When Pd8SnSb2 (space group C2/m, monoclinic) is calculated with PBEsol, the cell volume (Z = 2) is 358.9 Å³.

We ran Stillinger-Weber (force field) on ordered Cd0.25Hg0.5Zn0.25Te0.75S0.25 (space group Cm, monoclinic) and found that its cell volume is 480.5 Å³, its number of atoms in the cell is 16 and its volume per atom is 30.03 Å³.

We ran r2SCAN+rVV10 on AgCl2 (space group C2/m, monoclinic) and found that its cell volume is 143.5 Å³ and its number of atoms in the cell is 6.

We ran r2SCAN on Ag2Ta3S6 (space group P6_3/mmc, hexagonal) and found that its cell volume (Z = 6) is 1275 Å³.